Calculations on La<sub>6</sub>Mg<sub>2</sub>CO [#225] with r2SCAN yield an optical absorption per unit volume of a small spherical particle in water between 400 and 700 nm of 26 μm²/μm³ and an optical absorption per unit volume of a small spherical particle in water between 700 and 1350 nm of 7.0 μm²/μm³.
Calculations on ScMnCu4 [F-43m] with r2SCAN yield an optical absorption per unit volume of a small spherical particle in water between 400 and 700 nm of 19 μm²/μm³ and an optical absorption per unit volume of a small spherical particle in water between 700 and 1350 nm of 6.9 μm²/μm³.
Calculations on BaNi2In2 [P4/nmm] with r2SCAN yield an optical absorption per unit volume of a small spherical particle in water between 400 and 700 nm of 26 μm²/μm³ and an optical absorption per unit volume of a small spherical particle in water between 700 and 1350 nm of 5.6 μm²/μm³.
With r2SCAN, we obtain for ScRu<sub>2</sub>Ge [#123] an optical absorption per unit volume of a small spherical particle in water between 400 and 700 nm of 10 μm²/μm³ and an optical absorption per unit volume of a small spherical particle in water between 700 and 1350 nm of 8.5 μm²/μm³.
Calculations on Ca<sub>2</sub>Pd<sub>4</sub>Sn<sub>3</sub>Sb [#115] with r2SCAN yield an optical absorption per unit volume of a small spherical particle in water between 400 and 700 nm of 34 μm²/μm³ and an optical absorption per unit volume of a small spherical particle in water between 700 and 1350 nm of 3.9 μm²/μm³.
Calculations on Ca2PdGe3 [Fmmm] with r2SCAN yield an optical absorption per unit volume of a small spherical particle in water between 400 and 700 nm of 13 μm²/μm³ and an optical absorption per unit volume of a small spherical particle in water between 700 and 1350 nm of 8.4 μm²/μm³.
Calculations on Sc<sub>6</sub>Ni<sub>13</sub>Ga<sub>4</sub> [#229] with r2SCAN yield an optical absorption per unit volume of a small spherical particle in water between 400 and 700 nm of 16 μm²/μm³ and an optical absorption per unit volume of a small spherical particle in water between 700 and 1350 nm of 4.2 μm²/μm³.
With r2SCAN, we obtain for Y2CuAuAl6 [P4mm] an optical absorption per unit volume of a small spherical particle in water between 400 and 700 nm of 12 μm²/μm³ and an optical absorption per unit volume of a small spherical particle in water between 700 and 1350 nm of 4.4 μm²/μm³.
Calculations on CuAg<sub>4</sub>Au<sub>4</sub> [#139] with r2SCAN yield an optical absorption per unit volume of a small spherical particle in water between 400 and 700 nm of 38 μm²/μm³ and an optical absorption per unit volume of a small spherical particle in water between 700 and 1350 nm of 0.85 μm²/μm³.
With r2SCAN, we obtain for CrCo<sub>5</sub>Ga<sub>4</sub> [#123] an optical absorption per unit volume of a small spherical particle in water between 400 and 700 nm of 13 μm²/μm³ and an optical absorption per unit volume of a small spherical particle in water between 700 and 1350 nm of 5.5 μm²/μm³.
With r²SCAN+rVV10, we obtain for Sb<sub>2</sub>As [#12] an optical absorption per unit volume of a small spherical particle in water between 400 and 700 nm of 4.8 μm²/μm³ and an optical absorption per unit volume of a small spherical particle in water between 700 and 1350 nm of 1.2 μm²/μm³.
With r2SCAN, we obtain for La2PtSi3 [Fmmm] an optical absorption per unit volume of a small spherical particle in water between 400 and 700 nm of 13 μm²/μm³ and an optical absorption per unit volume of a small spherical particle in water between 700 and 1350 nm of 5.7 μm²/μm³.
Calculations on Am<sub>2</sub>CrGa<sub>6</sub> [#225] with r2SCAN yield an optical absorption per unit volume of a small spherical particle in water between 400 and 700 nm of 14 μm²/μm³ and an optical absorption per unit volume of a small spherical particle in water between 700 and 1350 nm of 4.3 μm²/μm³.